DFT results

[DD-RSH-CAM] monoclinic zirconium dioxide [P2_1/c, monoclinic], substitutional C impurity at the O site, on the 4e position, fractional coordinates 0.43, 0.17, 0.66: E_ZPL (hole capture, initial charge +3) = 3.22 eV, relaxation energy for hole capture in charge state +3 = 1.44 eV, average vibrational quantum for hole capture by a center of charge +3 = 102 meV, Huang–Rhys factor S (lower bound, hole capture, q = +3) = 14.2, classical activation energy for non-radiative capture of a hole by the defect with charge +3 = 0.55 eV, peak emission energy Eem for hole capture at charge +3 (if radiative) = 1.78 eV
[r2SCAN with spin–orbit coupling] VZr5Sb2 [I4/mcm, tetragonal]: μ_orb of V (spins ∥ c) = -0.030 μ_B, V orbital magnetic moment (spin quantization axis along a) = -0.022 μ_B
[r2SCAN+rVV10] MgGdCsTe3 [Cmcm, orthorhombic]: VB1–VB2 splitting in the spin channel of the VBM = 0.01 eV
[GGA-PBEsol] bismuth copper oxyselenide [P4/nmm, tetragonal]: elastic modulus C33 = 102 GPa, elastic modulus C44 = 33.9 GPa, elastic modulus C66 = 45.5 GPa
[r2SCAN+rVV10] amorphous Al95La5 oxide (remark: a learned potential made the glass; this method failed its lab check; its conductivities tend to be low): thermal conductivity (Allen-Feldman, 300 K) = 1.40 W m⁻¹ K⁻¹, thermal diffusivity κ/(ρc) at 300 K = 0.576 mm²/s
[r²SCAN] Al9Co3Y2 [Cmcm, orthorhombic]: elastic stiffness constant C11 = 249 GPa, elastic stiffness constant C12 = 79.3 GPa, elastic stiffness constant C13 = 47.8 GPa, elastic stiffness constant C22 = 238 GPa, elastic stiffness constant C23 = 70.2 GPa, elastic stiffness constant C33 = 205 GPa
[GGA-PBEsol] Hg2Sc7B12 [P-3m1, trigonal]: incompressibility = 156 GPa
[r²SCAN] TiHf2As3 [P-3m1, trigonal]: centroid of the occupied As 4p PDOS (EF = 0) = -4.24 eV
[r²SCAN] Li2CsBS3 [Pnma, orthorhombic]: highest longitudinal-optic (LO) polar mode frequency = 900 cm-1
[r²SCAN] Er2Be2GeO7 [P-421m]: mean Bader basin volume V_Bader of Er = 12.6 Å3, mean Bader basin volume V_Bader of Be = 1.3 Å3, mean Bader basin volume V_Bader of Ge = 7.0 Å3, mean Bader basin volume V_Bader of O = 13.3 Å3
[MACE-MPA-0 (machine-learned potential)] MgGaZnTa [I-4m2, tetragonal] (remark: without LO-TO splitting): ω_max(Γ) = 318 cm-1
[r²SCAN] ZnHfTeO6 [P-31c]: zinc electric field gradient (Vzz) = 0.78 ×10²¹ V/m², Zn quadrupolar asymmetry parameter ηQ = 0.00, magnitude of the Zn quadrupole coupling constant = 2.31 MHz, highest pure quadrupole resonance frequency of zinc = 0.694 MHz, hafnium electric field gradient (Vzz) = 24.9 ×10²¹ V/m², Hf quadrupolar asymmetry parameter ηQ = 0.00
[r²SCAN] Ba2GeO4 [I4/mmm], -1% uniaxial strain along [001]: cell volume per atom = 14.8 Å3/atom
[PBEsol+DMFT] NbWHfC3 [P3m1, trigonal], substitutional N impurity at the C site (next to 3 Hf and 3 W), 16.7% N doping: largest paramagnetic-state d-shell local moment at long times = 0.060 μ_B, instantaneous d-shell moment (maximum over sites) = 1.654 μ_B
[r²SCAN] calcium molybdate [I4_1/amd, tetragonal], substitutional vanadium impurity at the Mo site, substituted fraction x = 1/6: total magnetization of the cell = 1 μ_B, largest atomic spin magnetic moment = 0.239 μ_B
[r²SCAN] In3Pt on amorphous HfO2 (remark: a learned potential made the glass): separated-electrode WF = 3.956 eV, unrelaxed Wad = 0.693 J m-2
[r²SCAN] Zn2La3As6 [C2/m, monoclinic]: formation energy = -1.09 eV per atom
[r2SCAN+rVV10] amorphous 35.2Ta2O5·31TiO2·28.2GeO2·5.6Nb2O5 (remark: a learned potential made the glass; this method failed its lab check; its conductivities tend to be low): Allen-Feldman thermal conductivity at 100 K = 0.353 W m⁻¹ K⁻¹, Allen-Feldman thermal conductivity at 150 K = 0.473 W m⁻¹ K⁻¹, Allen-Feldman thermal conductivity at 200 K = 0.559 W m⁻¹ K⁻¹, Allen-Feldman thermal conductivity at 250 K = 0.622 W m⁻¹ K⁻¹, Allen-Feldman thermal conductivity at 400 K = 0.733 W m⁻¹ K⁻¹, Allen-Feldman thermal conductivity at 500 K = 0.770 W m⁻¹ K⁻¹
[LAK] iodine monochloride [P2_1/c, monoclinic]: formation energy = -0.25 eV per atom [experimental value: formation enthalpy -8 kcal/mol, or -0.173 eV/atom (298 K)]
[rVV10] C10H4Br4N2 [Cc, monoclinic], 2 GPa: lowest Γ-point phonon frequency excluding acoustic modes (imaginary reported as negative) = 41.27 cm-1
[r2SCAN+SOC] InAgBa4 [P4/mmm, tetragonal], (1 0 1) surface plane, 15.9 Å thick: electronic density of states near the Fermi level (within about 0.2 eV) = 1.068 states/eV per atom
[Boltzmann equation in r2SCAN+rVV10] Cd7MgTe16 [P-4, tetragonal]: lattice thermal conductivity anisotropy ratio κ_max/κ_min at 300 K (BTE, r2SCAN) = 1.71, smallest principal value of the lattice thermal conductivity tensor at 300 K from the Boltzmann transport equation with r²SCAN = 0.75 W m⁻¹ K⁻¹, mean fractional phonon linewidth at T = 300 K from r²SCAN Boltzmann transport calculations = 1.77 %, average κL at 300 K (BTE, r2SCAN) = 1.11 W m⁻¹ K⁻¹
[r2SCAN with spin–orbit coupling] PZO [Cm, monoclinic], electrons in the conduction band: (S²σ/τ)_max at T = 600 K subject to abs(S) ≥ 100 μV/K = 7.5 ×10¹⁰ W/(m K² s), (S²σ/τ)_max at T = 900 K subject to abs(S) ≥ 100 μV/K = 15 ×10¹⁰ W/(m K² s)
[r²SCAN] In2Sn3S7 [P21/m]: convex hull distance ΔE_hull = 41 meV atom⁻¹, atomization energy per atom = 3.50 eV per atom, calculated density = 4.83 g/cm3, formation energy with SOC = -0.558 eV per atom
[r²SCAN] Ga3Pt2Mg2 [C2/m, monoclinic]: elastic stiffness constant C44 = 69.0 GPa, elastic stiffness constant C55 = 54.5 GPa, elastic stiffness constant C66 = 40.1 GPa, elastic stiffness constant C15 = 4.5 GPa, elastic stiffness constant C25 = -3.2 GPa, elastic stiffness constant C35 = 37.9 GPa
[r²SCAN] Al2VTi [P4/mmm, tetragonal]: σ_abs/V for a small spherical nanoparticle in water at λ = 400–700 nm = 15 μm²/μm³, σ_abs/V for a small spherical nanoparticle in water at λ = 700–1350 nm = 4.8 μm²/μm³
[HSE06+BSE] HfSn2Br8 [C2/m, monoclinic]: Eb (lowest direct exciton) = 0.546 eV, lowest dipole-allowed exciton energy = 2.630 eV, refractive index n at 589 nm with electron-hole interaction = 2.705
[r²SCAN] CeY2Cu2Al7 [R-3m]: magnetic moment = 0.00 μB per atom
[HSE] copper(I) phosphate [P-3m1, trigonal]: computed band-gap energy = 1.97 eV
[DD-RSH-CAM] CuLiCO3 [P2_1/c, monoclinic], H interstitial defect: transition level ε(+1/0) measured from the VBM = 0.51 eV, transition level ε(+1/0) measured down from the CBM = 5.02 eV, transition level ε(0/-1) measured from the VBM = 3.20 eV, transition level ε(0/-1) measured down from the CBM = 2.33 eV
[r2SCAN+U] UInNa2Cl8 [P2/m, monoclinic]: computed band-gap energy = 0.88 eV
[r2SCAN with spin–orbit coupling] bismuth selenobromide [P6_3mc, hexagonal]: hole-band spin splitting = 110 meV, conduction-electron spin splitting = 270 meV, SOC-induced spin-splitting parameter α (conduction band) = 2.3 eV Å